First-principles data

formula  symmetry  functional  remark  magnetic moment per formula unit [μB]
MnRh2Al3  P4/mmm  DFT-HSE06  -  3.10
LiPd3H4  Pm-3m  DFT-r2SCAN  -  0.00
CdGa2Ge2Te2Br2  P-3m1  r2SCAN+D4  -  0.00
CsBe5Hf6AsTe6  P-62m  r2SCAN+rVV10  -  0.00
Ag11Au5Te8  C2, monoclinic  r2SCAN+rVV10  -  0.00
Sr2Cd3P  P-3m1  DFT-r2SCAN  -  0.00
Y8NiIn3  P63mc  DFT-PBE  -  0.00
Ti5Ga2C3  R-3m, rhombohedral  DFT-r2SCAN  -  0.00
SrCrFeP2  I-4m2, tetragonal  DFT-r2SCAN  other calculations of this phase find no net moment  3.47
cubic Laves phase PuPt2  -  DFT-r2SCAN  -  5.2
Sc2TiGe  Cmcm, orthorhombic  DFT-PBEsol  doubtful: it relaxed to a cell whose proportions differ from the given one's by over 8%; another spin order may be lower  1.24
Fe2HfO5  P-1, triclinic  r2SCAN+U  -  0.00
Co7(TeO3)4Br6  C2/c, monoclinic  r2SCAN+U  -  3.00
Ti3TaVO11  P2_1/m, monoclinic  r2SCAN+rVV10  -  0.00
NbMoO5(ClO2)  P1  r2SCAN+rVV10  -  0.00
Sr2LaBiO6  P21/c  DFT-r2SCAN  -  0.00
K2US4  I4/mmm, tetragonal  DFT-r2SCAN  -  0.00
Rb2Pb2O3  R-3m, rhombohedral  r2SCAN+rVV10  -  0.00
LiAl2Cr3O8  R3m, rhombohedral  r2SCAN+U  -  0.00
Co3Si2  P-6m2, hexagonal  r2SCAN+rVV10  another spin order may be lower  2.41
Ag3AsS4  Pmn21  r2SCAN+rVV10  -  0.00
thiazyl fluoride trimer  R-3, rhombohedral  r2SCAN+rVV10  -  0.00
MnNiGeSb  P3m1  r2SCAN+rVV10  -  0.00
Heusler TiCo2Al  -  rVV10  -  1.00
Mn3FeAs2  Ibam  DFT-r2SCAN  -  0.00
Ba7NbSi2N9  P21/m  DFT-r2SCAN  -  0.00
Ba5P2Br4  C2/m, monoclinic  DFT-r2SCAN  -  0.00
RbLuSe2  R-3m, rhombohedral  DFT-r2SCAN  -  0.00
KDyTe2  R-3m, rhombohedral  DFT-HSE06  other calculations of this phase find no net moment  4.98
La2NiO5  Pc, monoclinic  r2SCAN+U  the magnetic order is undecided  1.00
Pb2DyTaO6  Pnma, orthorhombic  DFT-r2SCAN  4f moments left out  0.00
silver tetrathiophosphate  Pmn2_1, orthorhombic  r2SCANh  -  0.00